Simulation summary

1. monoclinic Ga2MgBa2P4 (C2/m, no. 12): r2SCAN+SOC (remark: The undoped crystal's own electrons and holes change the coefficient by 10 μV/K or more up to 10¹⁹ per cm³ at 600 K and up to 10²⁰ at 900 K, and the second set's often at heavier doping and lower temperature too. Those values, of which some even have their sign reversed, hang on the gap, and on giving electrons and holes the same relaxation time. r2SCAN usually makes a gap too narrow. HSE06 gives these bands a gap of 0.91 eV) intrinsic Seebeck coefficient at 300 K with DOS scattering -686 μV K⁻¹, intrinsic Seebeck coefficient at 600 K with DOS scattering -313 μV K⁻¹, intrinsic Seebeck coefficient at 900 K with DOS scattering -237 μV K⁻¹
2. SrBi2Ta2O9 (I4/mmm): r²SCAN formation energy -2.58 eV/atom
3. tetragonal CuCe2O4 (I4/mmm, no. 139): PBEsol lattice parameter a 3.923 angstrom, length of lattice vector c 11.74 angstrom, crystallographic density Dx 7.497 g/cm^3, average nearest-neighbor distance ⟨dNN⟩ 2.171 angstrom, mean Ce–neighbor distance (4 nearest neighbors) 2.328 angstrom
4. CdIn2Te2Se2 (C2): HSE12 calculated minimum vertical band gap 1.797 eV
5. monoclinic Ta5TiC3 (C2/m, no. 12): r²SCAN Ti 3d contribution to N(EF) in states per eV per Ti atom 0.74, Ta 5d contribution to N(EF) in states per eV per Ta atom 0.52, C 2p contribution to N(EF) in states per eV per C atom 0.079
6. tetragonal GaLa5Te8 (I-4, no. 82): r2SCAN+rVV10 shear modulus 25.4 GPa, tensile modulus 65.3 GPa, Poisson coefficient 0.28, crystallographic density Dx 6.57 g/cm^3, bulk modulus under hydrostatic loading 50.3 GPa, universal elastic anisotropy index 0.42
7. rhombohedral VHf3S8 (R-3m, no. 166): r2SCAN+SOC magnetic moment per atom 0.08 μB per atom
8. monoclinic AlNi4Si2 (P2_1/m, no. 11): r²SCAN Ni 3d contribution to N(EF) in states per eV per Ni atom 0.43, Al 3p contribution to N(EF) in states per eV per Al atom 0.16, Si 3p contribution to N(EF) in states per eV per Si atom 0.29